TlHoS2 (space group R-3m) | r²SCAN+rVV10 | cell volume V (hexagonal axes, 12 atoms) 304.4 Å³
La2Zn2Cu (space group C2/m) | PET-MAD-S 1.6 (machine-learned potential) (remark: doubtful: it relaxed to a cell whose proportions differ from the given one's by over 8%) | volume of the conventional unit cell (Z = 4) 463.0 Å³
CoFe (space group P21/m) | DFT (PBEsol) | unit cell volume 43.56 Å³ | number of atoms in the cell 4 | volume per atom 10.89 Å³
monoclinic HfO2 (space group P21/c) | PET-OMAD-S (machine-learned potential) | unit cell volume (12 atoms) 135.9 Å³